r²SCAN predicts that wurtzite-stannite HgCu2GeS4 has a max. longitudinal piezo coefficient e of 0.37 C/m2, a longitudinal d_max of 4.2 pC/N, a highest shear-mode piezoelectric charge coefficient of 10.2 pC/N, a magnitude of the hydrostatic piezoelectric coefficient dh of 1.0 pC/N, a maximum longitudinal piezoelectric voltage coefficient g33* of 33.0 mV m/N and a maximum k_t² of 0.8 %.
r2SCAN+rVV10 and r2SCAN predicts that RhSeF in P3m1 has a max. longitudinal piezo coefficient e of 0.44 C/m2, a longitudinal d_max of 6.2 pC/N, a highest shear-mode piezoelectric charge coefficient of 4.3 pC/N, a magnitude of the hydrostatic piezoelectric coefficient dh of 9.9 pC/N, a maximum longitudinal piezoelectric voltage coefficient g33* of 105 mV m/N and a maximum k_t² of 6.5 %.
r²SCAN predicts that Ga7S10 in R32 has a max. longitudinal piezo coefficient e of 0.06 C/m2, a longitudinal d_max of 1.4 pC/N, a highest shear-mode piezoelectric charge coefficient of 3.2 pC/N, a magnitude of the hydrostatic piezoelectric coefficient dh of 0.0 pC/N, a maximum longitudinal piezoelectric voltage coefficient g33* of 20.8 mV m/N and a maximum k_t² of 0.1 %.